Calculated properties

orthorhombic aluminium arsenate in Cmmm
functional: DFT-r2SCAN
direction-averaged CLTE at room temperature (full QHA with r2SCAN): 6.2 ppm/°C
r²SCAN fraction of the positive part of CTE(300 K) compensated by modes with γi < 0: 0.00 %
lattice heat conductivity over linear thermal expansivity (λ_lat/α) at room temperature with the r2SCAN functional: 8.30 MW/m